Calculated properties

LaBi<sub>3</sub>Se<sub>6</sub> (lanthanum bismuth selenide) (space group P2<sub>1</sub>/m, monoclinic), Sn-on-Bi substitution, Wyckoff position 2e (0.6, 0.25, 0.15), at the chemical potential limit most favorable to the defect by r2SCAN+rVV10 with HSE06 band edges -> formation energy ΔE<sub>f</sub> with the Fermi level at the center of the bandgap 0.38 eV